Calculated properties

formula	space group	functional	reflectivity at 450 nm [%]	reflectivity at 550 nm [%]	reflectivity at 633 nm [%]	reflectivity at 650 nm [%]
NSbSc2	P4/nmm	DFT (r2SCAN)	41	40	39	39
InZn	Pm-3m	DFT (r2SCAN)	97	97	97	97
BiGaIn2	P2_1/m	r²SCAN+rVV10	83	84	84	84
Au7Pd3	C2/m	DFT (r2SCAN)	53	55	60	61